Computed values

face-centered cubic K
functional: r2SCAN
unit cell volume (4 atoms): 307.3 Å³
volume per atom: 76.84 Å³

Al₈In₂₃TiP₃₂ [P4̄2m, tetragonal]
functional: r²SCANh
conventional cell volume (Z = 1): 1545 Å³